DFT results

* BSiW2 (No. 63): DFT (r2SCAN) cell volume (Z = 4) 194.4 Å³, volume per atom 12.15 Å³
* AgIn2Ni2 (No. 156): MACE-MPA-0 (machine-learned potential) conventional cell volume (5 atoms) 88.28 Å³
* PtAu2Zn (P4/mmm): MACE-MPA-0 (machine-learned potential) volume of the conventional unit cell (4 atoms) 65.62 Å³
* Mg3Ni2 (No. 148): DFT (r2SCAN) unit cell volume (hexagonal axes) 723.1 Å³, number of atoms in the cell 45